As$_2$Ga$_2$InP in I$\bar{4}$m2, #119; DFT (PBEsol); unit-cell volume: 281.9 Å³; number of formula units Z: 2
Mn-Fe-Pd-Ni compound Mn$_2$FePdNi$_2$ in P3m1, #156; r2SCAN meta-GGA; volume of the conventional unit cell (Z = 1): 76.94 Å³
TiTaGe$_2$ (titanium tantalum germanide) in Pmm2, #25; DFT (PBE); cell volume V (Z = 1): 66.59 Å³
ClCsK$_2$O in P4/mbm, #127; optB88-vdW; unit-cell volume (Z = 2): 292.5 Å³; volume per atom: 29.25 Å³